Calculated properties

Task: estimate the r2SCAN shifted to the HSE06 gap result for CaBiO3 [P21/c].
Answer: calculated blueshift of the absorption onset from the bandgap 0.67 eV, direct-transition absorption onset at α = 10 × 10⁴ cm⁻¹ 2.30 eV, linear absorption coefficient (direct transitions, 589 nm) 0.00 per μm and photovoltaic efficiency limit of a 0.5 μm film from direct optical transitions 11.1 %

Q: What does r²SCAN give for YAlB4 [Pbam]?
A: The shortest B–B distance is 1.72 Å, the shortest Al–B bond length is 2.29 Å and the shortest Y–B bond length is 2.64 Å.

Q: What does r2SCAN+rVV10 give for RbYHf2O6 [P4/mmm]?
A: The crystallographic density D_x is 6.29 g/cc, the E_compound − E_competing phases is 151 meV atom⁻¹ and the cohesion energy is 6.99 eV/atom.

Q: What does HSE give for substitutional Bi on the Si site at the NiSi(010)/Si(001) interface (at a coverage of 1.69 × 10¹⁴ atoms cm⁻²) (remark: an idealized interface; the same calculation in r2SCAN failed its lab check)?
A: The relative energy E_rel on an interior Si lattice site (main interface site taken as zero) is 0.94 eV, the energy change on moving the impurity from the main interface site to a substitutional site in the third atomic layer of Si is 0.36 eV, the energy of the substitutional solute in the first atomic layer on the Si side, relative to the primary interface site is 0.00 eV and the ΔE (substituting for Si in bulk NiSi, relative to the main interface site) is 1.59 eV.

Q: What does r2SCAN shifted to the HSE06 gap give for BaMn2FeH8 [P-3]?
A: The direct-transition absorption onset at α = 1 × 10⁴ cm⁻¹ is 3.19 eV, the calculated blueshift of the absorption onset from the bandgap is 0.26 eV, the direct-transition absorption onset at α = 10 × 10⁴ cm⁻¹ is 3.46 eV, the linear absorption coefficient (direct transitions, 589 nm) is 0.00 per μm and the photovoltaic efficiency limit of a 0.5 μm film from direct optical transitions is 2.5 %.

Q: What does r²SCAN give for CaMgNbO4F [C2/c]?
A: The ΔE(VB1–VB2) is 0.00 eV.

Q: What does r2SCAN-L give for SrNiCuSi [R3m]?
A: The calculated E_gap is 0.00 eV.

Task: estimate the r2SCAN+rVV10 result for a sheet of V2Pt3Se5Te5 [Cm] (1 layer) (remark: doubtful).
Answer: workfunction 4.78 eV

Task: estimate the r²SCAN result for a self-trapped hole polaron in YAgMgF6 [P42nm].
Answer: E_trap 1.68 eV, energy level above the valence band maximum 3.48 eV, strain energy of the distorted lattice 1.80 eV and activation energy for hopping 0.66 eV

Q: What does r2SCAN+rVV10 with HSE06 band edges give for the point defect I_Te in AgAlTe2 [I-42d] (defect formation energy minimized over growth conditions)?
A: The defect formation energy ΔH_D,q (q = +1, E_F = E_V) is 0.27 eV, the defect formation energy ΔH_D,q (q = 0, E_F = E_V) is 1.84 eV and the defect formation energy ΔH_D,q (q = -1, E_F = E_V) is 3.63 eV.

Q: What does r²SCAN give for Zn2AlO2N [Cmc21]?
A: The vibrational Helmholtz energy A_vib at 50 K is 73 meV atom⁻¹, the vibrational Helmholtz energy A_vib at 100 K is 71 meV atom⁻¹, the vibrational Helmholtz energy A_vib at 200 K is 63 meV atom⁻¹, the vibrational Helmholtz energy A_vib at 298 K is 48 meV atom⁻¹, the vibrational Helmholtz energy A_vib at 600 K is -33 meV atom⁻¹ and the vibrational Helmholtz energy A_vib at 1000 K is -194 meV atom⁻¹.

Q: What does DD-RSH-CAM give for the point defect Cd_Te in MgCd3Te4 [I-42m] (remark: further charges may be stable)?
A: The (0/2+) level relative to the valence band maximum is 1.47 eV, the (0/2+) level's depth below the conduction band minimum is 1.01 eV, the (-/0) level relative to the valence band maximum is 2.28 eV, the (-/0) level's depth below the conduction band minimum is 0.20 eV, the (2-/-) level relative to the valence band maximum is 2.41 eV and the (2-/-) level's depth below the conduction band minimum is 0.07 eV.

Q: What does HSE give for Mg3Hf2TiN6(1 0 0) surface [C2/m] (13.2-Å-thick slab)?
A: The CBM depth below vacuum is 2.41 eV.

Task: estimate the HSE result for BaMg4Ga2Pb [P4/mmm].
Answer: lowest optical phonon frequency at Γ (imaginary shown as negative) 66.72 cm⁻¹

Task: estimate the r2SCAN+rVV10 result for Ba2InAsSe5 [Cmc21].
Answer: crystallographic density D_x 5.49 g/cc

Task: estimate the rev-vdW-DF2 result for TaRu5CoAl5 [I-4m2].
Answer: DOS within ~0.4 eV of E_F 0.582 states/eV per atom